Simulation summary

Formula; Space group; Theory; Result
RaGeF6; F-43m; DFT (r2SCAN); magnetic moment 0.00 μB per formula unit
Zn7CdCu16Si7PoTe32; P-42m; HSEsol; net moment 0.00 μB/formula unit